| compound | symmetry | functional | result |
|---|---|---|---|
| Ca₅P₃H | P6₃/mcm, hexagonal | r2SCAN | average Bader volume of Ca 14.1 Å3; average Bader volume of P 36.3 Å3; average Bader volume of H 13.5 Å3 |
| NbGaCa₂O₆ | C2/m, monoclinic | HSE06 | calculated energy gap 5.06 eV |